First-principles data

monoclinic MnIn2Se2S2 (space group C2) by r2SCAN+rVV10 -> isochoric heat capacity CV at T = 50 K 60.2 J/(mol K), isochoric heat capacity CV at T = 100 K 109.2 J/(mol K), isochoric heat capacity CV at T = 200 K 150.5 J/(mol K), isochoric heat capacity CV at T = 298 K 163.1 J/(mol K), isochoric heat capacity CV at T = 600 K 171.5 J/(mol K), isochoric heat capacity CV at T = 1000 K 173.6 J/(mol K)
monoclinic Ag2AlCr2S6 (space group C2/m) by r2SCAN -> isochoric heat capacity CV at T = 50 K 60 J/(mol K), isochoric heat capacity CV at T = 100 K 130 J/(mol K), isochoric heat capacity CV at T = 200 K 213 J/(mol K), isochoric heat capacity CV at T = 298 K 243 J/(mol K), isochoric heat capacity CV at T = 600 K 266 J/(mol K), isochoric heat capacity CV at T = 1000 K 272 J/(mol K)